We ran DFT (r2SCAN) on CoZr7Br6 (space group R-3) and found that its magnetic moment is 0.00 μB per formula unit.
We ran r²SCAN+U on FeVO(PO4) (space group P-1) (remark: the magnetic order is undecided) and found that its magnetic moment is 4.0 μB per formula unit.
We ran DFT-PBE on La2RuVO6 (space group P4/mmm) (remark: another spin order may be lower) and found that its total spin moment per formula unit is 1.04 μB.
We ran DFT-PBEsol on MnFeTe2 (space group P-3m1) (remark: another spin order may be lower) and found that its net moment is 4.86 μB/formula unit.